Simulation summary

crystal  space group  theory  remark  result
BaSn2O3  C2/c  HSE06  -  calculated minimum direct band gap 2.19 eV; calculated Eg (with SOC) 1.72 eV; calculated smallest same-k valence-to-conduction gap with SOC 2.19 eV
Cu3InB2O6  R-3  HSE06  -  calculated minimum direct band gap 2.25 eV; calculated Eg (with SOC) 2.22 eV
Sr2MnTeO6  P21/c  HSE06  -  calculated minimum direct band gap 2.81 eV; calculated density 5.80 g/cm^3; formation energy with respect to competing phases -26 meV atom⁻¹
Ba4Sb2O9  P63/mmc  HSE06  -  calculated minimum direct band gap 4.70 eV; calculated Eg (with SOC) 4.70 eV; calculated smallest same-k valence-to-conduction gap with SOC 4.70 eV
Sr2O5S  C2/m  r²SCAN0  -  calculated minimum direct band gap 5.70 eV; calculated density 3.91 g/cm^3; formation energy with respect to competing phases 81 meV atom⁻¹
CdMg2SeS2  Cmc21  HSE06  -  calculated minimum direct band gap 3.44 eV; calculated Eg (with SOC) 3.38 eV
Zn2CdK3F9  P-3m1  r2SCAN  -  calculated minimum direct band gap 4.60 eV
PbRb2GeO4  Pmmn  HSE06  -  calculated minimum direct band gap 4.48 eV; calculated Eg (with SOC) 4.19 eV; calculated smallest same-k valence-to-conduction gap with SOC 4.25 eV
CoCuSiS4  Imma  HSE06  -  calculated minimum direct band gap 1.54 eV; calculated Eg (with SOC) 1.43 eV
C7H4O2ClF  P-1  HSE06  -  calculated minimum direct band gap 4.47 eV; calculated Eg (with SOC) 4.30 eV
VTiTlF6  C2/c  HSE06  -  calculated minimum direct band gap 2.81 eV; calculated Eg (with SOC) 2.79 eV
TlBe2(BO3)F2  R32  HSE06  -  calculated minimum direct band gap 6.48 eV; calculated Eg (with SOC) 5.41 eV; calculated smallest same-k valence-to-conduction gap with SOC 6.18 eV
brucite MgO2H2  P-3m1  optB88-vdW  -  calculated minimum direct band gap 4.45 eV
BiNaPo2  R-3m  HSE06  -  calculated minimum direct band gap 0.99 eV; calculated Eg (with SOC) 0.00 eV
C15H8F3NO2  Cc  HSE06  -  calculated minimum direct band gap 3.88 eV; calculated Eg (with SOC) 3.88 eV
LiCaBi  Pnma  HSE06  -  calculated minimum direct band gap 1.08 eV; calculated density 5.45 g/cm^3; formation energy with respect to competing phases -82 meV atom⁻¹
Tm2Ge2O7  P41212  HSE06  4f levels left out  calculated minimum direct band gap 5.80 eV
Sc4Sr3O9  R3  HSE06  -  calculated minimum direct band gap 5.11 eV
Ni2Fe3WP6O24  R3  HSE06  -  calculated minimum direct band gap 2.06 eV
Ba3PbV4O14  P-1  HSE06  -  calculated minimum direct band gap 4.40 eV; calculated Eg (with SOC) 4.29 eV; calculated smallest same-k valence-to-conduction gap with SOC 4.29 eV
RuNiSe4  P21/c  HSE06  -  calculated minimum direct band gap 1.03 eV
C4H32N2O20P4Zn  P-1  HSE06  -  calculated minimum direct band gap 7.20 eV; calculated Eg (with SOC) 7.20 eV
SnZnRb2Se4  I-42m  r2SCAN  -  calculated minimum direct band gap 2.26 eV
C7H14BrNO  P-1  HSE06  -  calculated minimum direct band gap 5.26 eV; calculated Eg (with SOC) 5.08 eV; calculated smallest same-k valence-to-conduction gap with SOC 5.16 eV